DFT results

Ni12SiB5 (#71) by DFT-r2SCAN => bulk modulus 250 GPa
PbTe3 (I4/mmm) by r2SCAN+rVV10 => colour CIELAB (L*) 89, colour CIELAB (a*) -3, colour CIELAB (b*) -4, colour CIELAB (C*) 4
NdW6S8 (R-3) by r2SCAN+rVV10 => density 9.10 g/cm³, energy above competing phases 138 meV/atom, states at Fermi level 0.33 per eV per atom
TiTa3 (#225) by BEEF-vdW => volume 18.0 Å³/atom